{"compound": "Pt5Si", "space_group": "P-1", "method": "HSE06", "unit cell volume (6 atoms) [Å³]": 89.73}
{"compound": "NaTlMn₂O₈", "space_group": "I4̄, tetragonal", "method": "r2SCAN", "unit cell volume (24 atoms) [Å³]": 345.1}
{"compound": "5H-CaAlSi", "method": "r2SCAN", "unit cell volume [Å³]": 332.6, "number of atoms in the cell": 15}
{"compound": "HfZr₂", "space_group": "P6/mmm, hexagonal", "method": "HSE06", "unit cell volume (Z = 1) [Å³]": 68.17}